Simulation summary

r2SCAN meta-GGA predicts that Ca2CoGa6 (P-3m1) has a magnetization M of 0.0 μB per atom.
OFR2 gives Ba3FeBi2O9 (P-3m1, No. 164) (at a pressure of 6 GPa) a magnetization M of 0.3 μB per atom.
r2SCAN meta-GGA gives Co3AsO8 (R-3m, No. 166) (at a pressure of 10 GPa) a magnetization M of 0.2 μB per atom.
r2SCAN meta-GGA predicts that Ni14ZnAl (Amm2, No. 38) has a magnetization M of 0.5 μB per atom.
r2SCAN meta-GGA predicts that FeCo7 (P4/mmm) has a magnetization M of 1.9 μB per atom.
r2SCAN+U gives Li2UF6 (P-31m, No. 162) a magnetization M of 0.2 μB per atom.
rev-vdW-DF2 gives bixbyite Gd2O3 a magnetization M of 0.0 μB per atom.
Measurements on unstrained CoFe (CuZn type, Pm-3m) find a saturation moment per atom of 2.35 μB (0 K, ordered state). r2SCAN+SOC predicts that B2 CoFe (Pm-3m) (-2.4% biaxial strain in the (110) plane) has a magnetization M of 2.4 μB per atom.